Calculated properties

- orthorhombic lithium barium oxide Li2BaO2 (Pnma, orthorhombic): DFT (r2SCAN) magnetic moment 0.00 μB/formula unit
- monoclinic rubidium mercury bromide Rb2Hg3Br8 (C2/m, monoclinic): r²SCAN+rVV10 total magnetic moment per formula unit 0.00 μB
- YbNiSn (Pnma): DFT (r2SCAN) magnetic moment 0.00 μB/formula unit
- cubic cobalt manganese selenide Co3MnSe4 (P-43m, cubic): DFT (r2SCAN) magnetic moment per formula unit 0.00 μB